Calculated properties

When NaTh2Ga2Ge2N2 [P-3m1] is calculated with r2SCAN+rVV10, the total spin moment is 0.00 μB per formula unit.

When SrGd$_2$Se$_4$ [I$\bar{4}$2d] is calculated with PBE+U, the total spin moment is 0.00 μB per formula unit.

We ran r2SCAN+rVV10 on InSiI$_5$ [P2/c] and found that its total spin moment is 0.00 μB per formula unit.

We ran r2SCANh on LiLuS2 [I41/amd] and found that its total spin moment is 0.00 μB per formula unit.

When TlAg3S2 [P-3m1] is calculated with HSEsol, the total spin moment is 0.00 μB per formula unit.

When half-Heusler TiPtGe [F-43m] is calculated with DFT-PBE, the total spin moment is 0.00 μB per formula unit.

We ran DFT (LDA) on MnNi$_3$Al$_2$ [P4/mmm] (remark: other calculations of this phase find no net moment) and found that its total spin moment is 4.10 μB per formula unit.

When NbTe3 [P21/m] is calculated with rev-vdW-DF2, the total spin moment is 0.00 μB per formula unit.